Calculated properties

When the 119Sn Mössbauer spectrum of Cs2SnI6 (Fm-3m) is calculated with r2SCAN+rVV10, the isomer shift against CaSnO3 or SnO2 (Sn) is 1.44 mm/s and the quadrupole splitting (Sn) is 0.00 mm/s. When the 119Sn Mössbauer spectrum of FeSnF6 (P-1) is calculated with r2SCAN meta-GGA, the isomer shift against CaSnO3 or SnO2 (Sn) is -0.28 mm/s, the quadrupole splitting (Sn) is -0.22 mm/s, the field gradient Vzz (Sn) is 2.32 ×10²¹ V/m² and the field gradient's asymmetry (Sn) is 0.88. We ran r2SCAN meta-GGA on Sn-119 Moessbauer spectrometry of Sr$_2$In$_7$Sn (P$\bar{4}$m2, #115) and found that its isomer shift against CaSnO3 or SnO2 (Sn) is 2.44 mm/s, its quadrupole splitting (Sn) is 0.98 mm/s, its field gradient Vzz (Sn) is -11.8 ×10²¹ V/m² and its field gradient's asymmetry (Sn) is 0.00. When Sn-119 Moessbauer spectrometry of Y$_3$CoAl$_3$Sn$_2$ (P$\bar{6}$2m, #189) is calculated with r2SCAN meta-GGA, the isomer shift against CaSnO3 or SnO2 (Sn) is 1.78 mm/s, the quadrupole splitting (Sn) is 1.27 mm/s, the field gradient Vzz (Sn) is -15.3 ×10²¹ V/m² and the field gradient's asymmetry (Sn) is 0.00. When Sn-119 Moessbauer spectrometry of SnNbSe$_2$ (P$\bar{6}$m2, #187) is calculated with r2SCAN meta-GGA, the isomer shift against CaSnO3 or SnO2 (Sn) is 3.12 mm/s, the quadrupole splitting (Sn) is -1.11 mm/s, the field gradient Vzz (Sn) is 13.3 ×10²¹ V/m² and the field gradient's asymmetry (Sn) is 0.00. When Sn-119 Moessbauer spectrometry of La$_3$AuAl$_3$Sn$_2$ (P$\bar{6}$2m, #189) is calculated with r2SCAN meta-GGA, the isomer shift against CaSnO3 or SnO2 (Sn) is 1.98 mm/s, the quadrupole splitting (Sn) is 1.82 mm/s, the field gradient Vzz (Sn) is -22.0 ×10²¹ V/m² and the field gradient's asymmetry (Sn) is 0.00. We ran r2SCAN meta-GGA on Sn-119 Moessbauer spectrometry of Mg$_2$Pd$_4$SnBi (R$\bar{3}$m, #166) and found that its isomer shift against CaSnO3 or SnO2 (Sn) is 1.44 mm/s, its quadrupole splitting (Sn) is 0.20 mm/s, its field gradient Vzz (Sn) is -2.46 ×10²¹ V/m² and its field gradient's asymmetry (Sn) is 0.00. When Sn-119 Moessbauer spectrometry of K$_2$NpSnS$_4$ (P2/m, #10) is calculated with r2SCAN+rVV10, the isomer shift against CaSnO3 or SnO2 (Sn) is 3.87 mm/s, the quadrupole splitting (Sn) is -0.13 mm/s, the field gradient Vzz (Sn) is 1.50 ×10²¹ V/m² and the field gradient's asymmetry (Sn) is 0.31. We ran r2SCAN meta-GGA on Sn-119 Moessbauer spectrometry of RuInSn (P4/nmm, #129) and found that its isomer shift against CaSnO3 or SnO2 (Sn) is 1.70 mm/s, its quadrupole splitting (Sn) is 0.69 mm/s, its field gradient Vzz (Sn) is -8.29 ×10²¹ V/m² and its field gradient's asymmetry (Sn) is 0.00. We ran r2SCAN meta-GGA on the 119Sn Mössbauer spectrum of Ni2PtSn (P4/mmm) and found that its isomer shift against CaSnO3 or SnO2 (Sn) is 1.38 mm/s, its quadrupole splitting (Sn) is -0.05 mm/s, its field gradient Vzz (Sn) is 0.59 ×10²¹ V/m² and its field gradient's asymmetry (Sn) is 0.00. We ran r2SCAN meta-GGA on Sn-119 Moessbauer spectrometry of CaAg$_3$Sn$_3$ (R$\bar{3}$, #148) and found that its isomer shift against CaSnO3 or SnO2 (Sn) is 2.27 mm/s, its quadrupole splitting (Sn) is -0.92 mm/s, its field gradient Vzz (Sn) is 10.0 ×10²¹ V/m² and its field gradient's asymmetry (Sn) is 0.80. When Sn-119 Moessbauer spectrometry of Ba$_3$Rh$_3$Sn (Cmcm, #63) is calculated with r2SCAN meta-GGA, the isomer shift against CaSnO3 or SnO2 (Sn) is 1.81 mm/s, the quadrupole splitting (Sn) is -1.20 mm/s, the field gradient Vzz (Sn) is 14.3 ×10²¹ V/m² and the field gradient's asymmetry (Sn) is 0.33. When Sn-119 Moessbauer spectrometry of Mg$_3$SnTe$_4$ (P2/c, #13) is calculated with r2SCAN+rVV10, the isomer shift against CaSnO3 or SnO2 (Sn) is 3.70 mm/s, the quadrupole splitting (Sn) is -0.08 mm/s, the field gradient Vzz (Sn) is 0.98 ×10²¹ V/m² and the field gradient's asymmetry (Sn) is 0.16. When Sn-119 Mossbauer data on hexagonal Zr4CuSnC2 (P-6m2) is calculated with r2SCAN meta-GGA, the isomer shift against CaSnO3 or SnO2 (Sn) is 2.07 mm/s, the quadrupole splitting (Sn) is 2.57 mm/s, the field gradient Vzz (Sn) is -31.0 ×10²¹ V/m² and the field gradient's asymmetry (Sn) is 0.00. When Sn-119 Moessbauer spectrometry of Cs$_2$SnS$_2$ (P2$_1$/c, #14) is calculated with r2SCAN+rVV10, the isomer shift against CaSnO3 or SnO2 (Sn) is 2.59 mm/s, the quadrupole splitting (Sn) is 1.63 mm/s, the field gradient Vzz (Sn) is -18.6 ×10²¹ V/m² and the field gradient's asymmetry (Sn) is 0.58. When the 119Sn Mössbauer spectrum of Y6SnAs2Se3 (C2/m) is calculated with r2SCAN+rVV10, the isomer shift against CaSnO3 or SnO2 (Sn) is 1.90 mm/s and the quadrupole splitting (Sn) is 0.11 mm/s. We ran r2SCAN meta-GGA on Sn-119 Moessbauer spectrometry of Sr$_3$Rh$_3$Sn (Cmcm, #63) and found that its isomer shift against CaSnO3 or SnO2 (Sn) is 1.76 mm/s, its quadrupole splitting (Sn) is -1.51 mm/s, its field gradient Vzz (Sn) is 17.8 ×10²¹ V/m² and its field gradient's asymmetry (Sn) is 0.41. When Sn-119 Moessbauer spectrometry of SrAgGa$_2$Sn (Imm2, #44) is calculated with r2SCAN meta-GGA, the isomer shift against CaSnO3 or SnO2 (Sn) is 1.91 mm/s, the quadrupole splitting (Sn) is 0.51 mm/s, the field gradient Vzz (Sn) is -6.16 ×10²¹ V/m² and the field gradient's asymmetry (Sn) is 0.07. When Sn-119 Mossbauer data on monoclinic Li2FeSnO4 (C2/c) is calculated with r2SCAN meta-GGA, the isomer shift against CaSnO3 or SnO2 (Sn) is 0.35 mm/s, the quadrupole splitting (Sn) is 0.80 mm/s, the field gradient Vzz (Sn) is -9.15 ×10²¹ V/m² and the field gradient's asymmetry (Sn) is 0.58. We ran r2SCAN+rVV10 on Sn-119 Moessbauer spectrometry of Mg$_2$SnBr$_6$ (P$\bar{3}$1m, #162) and found that its isomer shift against CaSnO3 or SnO2 (Sn) is 4.29 mm/s, its quadrupole splitting (Sn) is -0.21 mm/s, its field gradient Vzz (Sn) is 2.52 ×10²¹ V/m² and its field gradient's asymmetry (Sn) is 0.00. We ran r2SCAN meta-GGA on Sn-119 Moessbauer spectrometry of V$_6$GaSn (Amm2, #38) and found that its isomer shift against CaSnO3 or SnO2 (Sn) is 1.47 mm/s, its quadrupole splitting (Sn) is 0.03 mm/s, its field gradient Vzz (Sn) is -0.37 ×10²¹ V/m² and its field gradient's asymmetry (Sn) is 0.52. When Sn-119 Moessbauer spectrometry of SrPd$_5$Sn$_2$ (Immm, #71) is calculated with r2SCAN meta-GGA, the isomer shift against CaSnO3 or SnO2 (Sn) is 1.79 mm/s, the quadrupole splitting (Sn) is -1.10 mm/s, the field gradient Vzz (Sn) is 12.8 ×10²¹ V/m² and the field gradient's asymmetry (Sn) is 0.44. When Sn-119 Moessbauer spectrometry of GaAlSn (F$\bar{4}$3m, #216) is calculated with r2SCAN meta-GGA, the isomer shift against CaSnO3 or SnO2 (Sn) is 2.29 mm/s and the quadrupole splitting (Sn) is 0.00 mm/s. We ran r2SCAN meta-GGA on Sn-119 Moessbauer spectrometry of SmZnSn (P6$_3$/mmc, #194) and found that its isomer shift against CaSnO3 or SnO2 (Sn) is 1.71 mm/s, its quadrupole splitting (Sn) is 0.39 mm/s, its field gradient Vzz (Sn) is -4.74 ×10²¹ V/m² and its field gradient's asymmetry (Sn) is 0.00.